Cu2Te4W [I-42m], free holes by r2SCAN+SOC (remark: The undoped crystal's own electrons and holes change the coefficient by 10 μV/K or more up to 10¹⁸ per cm³ at 600 K and up to 10¹⁹ at 900 K, and the second set's often at heavier doping and lower temperature too. Those values hang on the gap, and on giving electrons and holes the same relaxation time. r2SCAN usually makes a gap too narrow. HSE06 gives these bands a gap of 0.95 eV) => max. power factor/τ (T = 300 K) 7.3 ×10¹⁰ W/(m K² s), max. power factor/τ (T = 600 K) 19 ×10¹⁰ W/(m K² s), max. power factor/τ (T = 900 K) 34 ×10¹⁰ W/(m K² s)
wurtzite GaN [P63mc], In on Ga's site, in the growth that favours it most by r2SCAN with HSE06 band edges => ΔEf(q = 0) with the Fermi energy at the VBM 1.31 eV
V3Rh3Pt2 [Immm] by DFT (r2SCAN) => magnetic moment per atom 0.00 μ_B/atom
O5S2Sm2Ti2 [I4/mmm] by DFT (r2SCAN) => energy separation between the two highest valence bands 0.00 eV
MoRu2Zn [P4/mmm] by DFT (r2SCAN) => abs(CQ) for Ru 40.9 MHz, highest pure quadrupole resonance frequency of ruthenium 12.3 MHz, electric field gradient Vzz at Zn -0.74 ×10²¹ V/m², quadrupole asymmetry parameter for zinc 0.00, abs(CQ) for Zn 2.19 MHz, highest pure quadrupole resonance frequency of zinc 0.656 MHz
Hf3C2Sb2 [P-3m1] by DFT (PBEsol) => magnetic moment per atom 0.00 μ_B/atom
GaGeNa [P6_3/mmc] by rSCAN => electron effective mass 0.39 m_0
Ge2LaRu2(001) slab [I4/mmm], terminated by a half-occupied layer of La, with Ge beneath by DFT (r2SCAN) => vertical relaxation of surface lanthanum (negative towards the centre of the slab) -0.48 Å
Sr2ZnS3 [Pnma] by DFT (r2SCAN) => electron Fröhlich parameter αe 1.75, electron polaron binding energy 61 meV, m*_pol (electron) 0.66 m_0, Fröhlich α (holes) 2.58, hole polaron stabilization energy 92 meV, polaronic hole mass 1.9 m_0
C5Ca4Ni2Ru(201) slab [C2/m] by DFT (r2SCAN) => work function Φ 3.13 eV
P21/m HfS3(001) on P2/c MgWO4(110) by r2SCAN+rVV10 with HSE06 band edges => valence-band edge of HfS3 above that of MgWO4 1.24 eV, conduction-band edge of HfS3 above that of MgWO4 -1.64 eV
BBrC3CsF9 [P2_13] by DFT (r2SCAN) => ω_max 1267 cm⁻¹, highest zone-centre LO frequency 1267 cm⁻¹, mean phonon frequency 469 cm⁻¹, Debye characteristic temperature from the first moment of the phonon spectrum 899 K, width of the widest forbidden frequency range between phonon bands 198 cm⁻¹, zero-point energy 87.1 meV/atom
C6H2NF5 [Cc] by r2SCAN+rVV10 => spontaneous electric polarisation (Ps) 2.9 μC cm⁻², upper bound on the polarization switching barrier 4.8 meV/atom, upper limit on the depth of the polar energy well 4.8 meV/atom, upper bound on the theoretical polarization switching field 39.3 MV/cm, E_nonpolar − E_polar 4.8 meV/atom
TiRh6Ga [P4/mmm] by DFT (r2SCAN) => electric field gradient Vzz at Ti -1.40 ×10²¹ V/m², quadrupole asymmetry parameter for titanium 0.00, abs(CQ) for Ti 8.35 MHz, highest pure quadrupole resonance frequency of titanium 1.79 MHz, electric field gradient Vzz at Ga 0.62 ×10²¹ V/m², quadrupole asymmetry parameter for gallium 0.00
Ba3InO [Pm-3m] by r2SCAN+rVV10 => mean atoms-in-molecules (AIM) charge on Ba 1.14 e, mean atoms-in-molecules (AIM) charge on In -1.92 e, mean atoms-in-molecules (AIM) charge on O -1.49 e
Ag2P2O7 [C2/m] by DFT (r2SCAN) => elastic constant C11 109 GPa, elastic constant C12 52.9 GPa, elastic constant C13 65.4 GPa, elastic constant C22 205 GPa, elastic constant C23 110 GPa, elastic constant C33 131 GPa